{"formula": "C15H12FN3O", "sg": "P2_1", "xc": "r2SCAN+rVV10", "conventional cell volume [Å³]": 599.0, "number of formula units Z": 2}
{"formula": "Zr5NbPt2", "sg": "P-4m2", "xc": "DFT (r2SCAN)", "conventional cell volume [Å³]": 156.8, "number of atoms in the cell": 8}
{"formula": "Sn3CuAg2", "sg": "R-3c", "xc": "hybrid DFT (HSE06)", "conventional cell volume (hexagonal axes, Z = 6) [Å³]": 788.9, "volume per atom [Å³]": 21.91}
{"formula": "RhRu5", "sg": "Cmmm", "xc": "PET-OMat-S (machine-learned potential)", "conventional cell volume (12 atoms) [Å³]": 166.1}
{"formula": "Zn3ZrO5", "sg": "P6_3/mmc", "xc": "DFT (r2SCAN)", "conventional cell volume [Å³]": 207.9, "number of formula units Z": 2}
{"formula": "Cr2Mn2C", "sg": "P4/mmm", "xc": "DFT (PBE)", "conventional cell volume (Z = 1) [Å³]": 52.59}
{"formula": "CaPtAs2O8", "sg": "C2/m", "xc": "optB86b-vdW", "conventional cell volume [Å³]": 311.6, "number of formula units Z": 2}
{"formula": "CuBe2GaTe4", "sg": "I-4", "xc": "DFT (r2SCAN)", "conventional cell volume [Å³]": 397.4, "number of formula units Z": 2}